DFT results

compound, theory, remark, result
AgCuS(010)/cubic C(100) stack, r2SCAN+rVV10 with HSE06 band edges, -, valence band offset of AgCuS with respect to C 0.47 eV; conduction band offset of AgCuS with respect to C -3.71 eV
CsN3(112)/Er2O2Se(01-11) stack, r2SCAN+rVV10 with HSE06 band edges, 4f levels left out, valence band offset of CsN3 with respect to Er2O2Se -1.96 eV; conduction band offset of CsN3 with respect to Er2O2Se 0.47 eV
I-42d AgGaS2(101) on F-43m GaSb(110), r2SCAN+rVV10 with HSE06 band edges, -, valence band offset of AgGaS2 with respect to GaSb -1.38 eV; conduction band offset of AgGaS2 with respect to GaSb 0.279 eV
I-42d ZnSnP2(110) on F-43m SiGe(110), r2SCAN+rVV10 with dielectric-dependent hybrid r2SCAN band edges, not checked against measurements, valence band offset of ZnSnP2 with respect to SiGe -0.64 eV